First-principles data

* alpha-NaOH (Cmcm): GGA-PBE unit cell volume (Z = 4) 134.8 Å³, volume per atom 11.23 Å³
* Pb2HfTiO6 (Pmm2): PET-MAD-S 1.6 (machine-learned potential) unit cell volume 135.9 Å³, number of formula units Z 1
* Nb3V2Cr intermetallic (P2/m): PET-OMat-S (machine-learned potential) unit cell volume 93.68 Å³, number of atoms in the cell 6, volume per atom 15.61 Å³
* K2GaI3 (Immm): r2SCAN+rVV10 unit cell volume (12 atoms) 483.1 Å³